Computed values

When substitutional Li on the Cd site in CdMg4S5 (space group I-4m2) is calculated with r²SCAN with HSE06 band edges, the (0/-) defect level above the top of the valence band is 1.03 eV and the (0/-) defect level below the bottom of the conduction band is 2.71 eV. When a Lu2SiO5(10-1)/InP(110) stack is calculated with r²SCAN+rVV10, the ideal work of separation is 0.579 J/m², the shortest film–substrate distance is 2.20 Å and the interface dipole is 0.361 eV. We ran DFT-r2SCAN on Au8Pt2Mg (space group C2/m) and found that its density of states at the Fermi level with spin-orbit coupling is 0.35 per eV per atom. When ZrSc5Sb6 (space group C2/m) is calculated with r²SCAN+rVV10, the average Bader volume of Sc is 12.2 Å³, the average Bader volume of Zr is 16.1 Å³ and the average Bader volume of Sb is 37.2 Å³. We ran MACE-MPA-0 (machine-learned potential) on TaMoTiC3 (space group P3m1) (-3% uniaxial strain along [0001]) and found that its volume is 10 A^3/atom. When AlAuCa2 (space group Amm2) is calculated with DFT-r2SCAN, the density of states at the Fermi level with spin-orbit coupling is 0.72 per eV per atom. We ran r²SCAN+rVV10 on Al2ZnTe2Se2 (space group P1) and found that its mean Bader effective charge QB of Zn is 0.71 e, its mean Bader effective charge QB of Al is 2.11 e, its mean Bader effective charge QB of Te is -1.14 e and its mean Bader effective charge QB of Se is -1.33 e. We ran r²SCAN+U on CrBaCsO4 (space group P2_1/m) and found that its volume is 21 A^3/atom. Measurements on TaSbO4 (stibiotantalite, Pna21) find a refractive index of 2.404 (at 589 nm, middle principal value, natural mineral) and a refractive index of 2.39 (single crystal, at 589 nm, least principal value). We ran r²SCAN shifted to the HSE06 gap on TaSbO4 (space group Cmc2_1) and found that its refractive index along the a axis at 589 nm is 2.25, its refractive index at 589 nm for light polarized along b is 2.28 and its refractive index for 589 nm light polarised parallel to the c-axis is 2.28. We ran r²SCAN with HSE06 band edges on the interface between VCoSi and ZnO(10-10) (remark: this method failed its lab check) and found that its Ec − EF at the interface is -0.17 eV and its EF − Ev at the interface is 2.67 eV. We ran DFT-HSE06 on a Na-on-Ca antisite defect in devitrite (Ca3Na2Si6O16) (site 2i at 0.47 0.62 0.62) (remark: further charges may be stable) and found that its (0/-) defect level above the top of the valence band is 0.74 eV and its (0/-) defect level below the bottom of the conduction band is 5.35 eV. We ran RS-DDH on C16H6Cl2N4 (space group P2_1/c) (at 1 GPa) (remark: doubtful: the cell may not be fully relaxed) and found that its calculated minimum vertical band gap is 2.892 eV. We ran DD-RSH-CAM on a P monovacancy in CdSiAsP (space group Cc) (remark: further charges may be stable) and found that its (3+/+) defect level above the top of the valence band is 0.19 eV, its (3+/+) defect level below the bottom of the conduction band is 1.64 eV, its (+/0) defect level above the top of the valence band is 0.62 eV, its (+/0) defect level below the bottom of the conduction band is 1.21 eV, its (0/-) defect level above the top of the valence band is 0.65 eV and its (0/-) defect level below the bottom of the conduction band is 1.19 eV. We ran DFT-r2SCAN on the Zr5CrBa24O36(10-1) surface (space group P-1) (remark: may be polar) and found that its surface energy σ is 0.7 J/m². When a Se-on-Ge antisite defect in Ge8Se7S (space group P-1) (site 2i at 0.35 0.46 0.12, in the growth that favours it most) is calculated with r²SCAN+rVV10 with HSE06 band edges (remark: further charges may be stable), the ΔEf(q = +2) with the Fermi energy at the VBM is 1.97 eV, the ΔEf(q = +1) with the Fermi energy at the VBM is 1.97 eV, the ΔEf(q = 0) with the Fermi energy at the VBM is 1.91 eV and the ΔEf(q = -2) with the Fermi energy at the VBM is 3.37 eV. We ran HSE06 + spin-orbit coupling on electrons in Hf2(CN2)N2 (space group P-3m1) and found that its Seebeck coefficient at 900 K and a carrier concentration of 1e+18 cm⁻³ is -698 uV/K, its Seebeck coefficient at 900 K and a carrier concentration of 1e+19 cm⁻³ is -500 uV/K, its Seebeck coefficient at 900 K and a carrier concentration of 1e+20 cm⁻³ is -302 uV/K and its Seebeck coefficient at 900 K and a carrier concentration of 1e+21 cm⁻³ is -114 uV/K.